First-principles data

| formula | symmetry | functional | result |
|---|---|---|---|
| ZnTl₂I₃Cl | P2₁, no. 4 | PBE | cell volume V (14 atoms) 584.4 Å³ |
| GaY₃N₂ | P6₃/mmc, no. 194 | r2SCAN | cell volume (12 atoms) 216.5 Å³ |